Simulation summary

With r²SCAN, we obtain for RhF4 (Fdd2) (at 300 K) a frequency below which phonons contribute 50% of κ_L of 48 cm⁻¹ and a frequency below which phonons contribute 90% of κ_L of 101 cm⁻¹.
Calculations on cubic NiSi64 (nickel silicide) (P-43m) with r²SCAN yield a mean optical dielectric constant of 12.47.
With r²SCAN, we obtain for a dilute Al solute in CeZn3 (Pnma) (remark: it replaces Zn) a solution energy at the solubility limit of -0.05 eV and a change in volume on solute incorporation of 3.3 Å³ per solute atom.
With r²SCAN, we obtain for tetragonal Sc-Zr-Ni compound ScZr2Ni2 (P4/mbm) a heat of formation of -0.34 eV atom⁻¹.